| Formula | Symmetry | System | Functional | Remark | Result |
|---|---|---|---|---|---|
| ZnBe2O3 | Cmc21 | - | DFT (r2SCAN) | - | modulus of rigidity 110 GPa; Young's modulus E 279 GPa |
| BaLa₂CoS₅ | I4/mcm | 600 K | DFT (r2SCAN) | - | κ_ph ∥ a 0.86 W/m-K; lattice thermal conductivity κ_l in the b direction 0.86 W/m-K; lattice thermal conductivity along the c axis 0.86 W/m-K |
| Ba₂Cu₁₂Zn₅ | R-3m | - | DFT (r2SCAN) | - | D(E_F) 0.48 per eV per atom |
| InZr₄S₈ | R-3m | - | DFT (r2SCAN) | - | bulk modulus K 23 GPa |
| BaYAgSe3 | Cmcm | Ag vacancy | DD-RSH-CAM | - | (0/-1) thermodynamic transition level above the valence band edge 0.03 eV; (0/-1) thermodynamic transition level below the conduction band edge 2.36 eV |
| LiGa(SeO4)2 | C2/m | - | hybrid DFT (HSE06) | - | computed minimum vertical gap between the valence and conduction bands 4.72 eV; computed fundamental gap including spin–orbit effects 4.63 eV |
| KSrNpO4 | I4mm | - | DFT (r2SCAN) | - | energy above hull (E_hull) 47 meV atom⁻¹; cohesive energy 5.60 eV per atom; density ρ 5.86 g/cm³; heat of formation with spin-orbit effects included -3.000 eV per atom |
| Zr₄O₁₁H₆ | C2 | - | DFT (r2SCAN) | - | formation energy from the elements -2.55 eV per atom |
| Rb3CuCd2Cl9 | P-3m1 | - | r2SCAN+rVV10 | - | on-site magnetic moment m_Cu 0.55 μB |
| Na₃TbMo₂O₆ | C2/m | - | r2SCAN+U | 4f levels left out; 4f moments left out | hydrostatic pressure coefficient of the energy gap 64.8 meV/GPa; computed slope of E_g versus the natural logarithm of volume -6.48 eV; computed change in the smallest direct energy gap per unit volumetric strain -6.45 eV; fractional change in magnetic moment per fractional change in volume 0.20; bulk modulus 100 GPa |
| LaTeCl | P4/nmm | - | hybrid DFT (HSE06) | - | optical dielectric constant 7.17; index of refraction (n) 2.68; linear birefringence 0.226; reflectance in the transparent region below the gap 0.208; electronic polarisability 13.7 Å³ per formula unit |
| rock-salt NpBi | - | - | MACE-MPA-0 (machine-learned potential) | - | formation energy from the elements 0.08 eV per atom |
| Rb2KTlI4 | P2/m | - | r2SCAN+rVV10 | - | energy above hull (E_hull) 9 meV atom⁻¹; cohesive energy 2.79 eV per atom; density ρ 4.20 g/cm³; heat of formation with spin-orbit effects included -1.418 eV per atom |
| TaRuAu(110) | I4mm | 7.0-Å-thick slab | HSEsol | doubtful | work function 4.96 eV |
| LiMgIrO₄ | Imma | - | DFT (r2SCAN) | - | atomisation energy per atom including spin-orbit effects 4.77 eV per atom |
| Zn2BeO3 | Imm2 | - | DFT (r2SCAN) | - | powder d_eff 3.82 pm/V; maximum SHG coefficient d for parallel pump and harmonic polarizations 6.71 pm/V; Miller's ratio 0.180 pm/V |